Ga3PAsBi in Imm2 by PBEsol → arithmetic mean of the Voigt and Reuss shear moduli 31.44 GPa, isotropic Young's modulus in the Voigt–Reuss–Hill (VRH) scheme 80.46 GPa, Voigt-Reuss-Hill Poisson ratio ν_VRH 0.280, aggregate compressional wave velocity V_P 4.161 km/s, polycrystalline shear wave velocity 2.302 km/s, Debye temperature derived from elastic moduli 263.1 K
Zr2NbVC2N2 in Pmm2, 1/1 SL by SevenNet-0 (machine-learned potential) → arithmetic mean of the Voigt and Reuss shear moduli 104.3 GPa, isotropic Young's modulus in the Voigt–Reuss–Hill (VRH) scheme 276.0 GPa, frequency of the highest optical mode at Γ in the computed cell 680.7 cm^-1, Voigt-Reuss-Hill Poisson ratio ν_VRH 0.324, aggregate compressional wave velocity V_P 7.630 km/s, polycrystalline shear wave velocity 3.895 km/s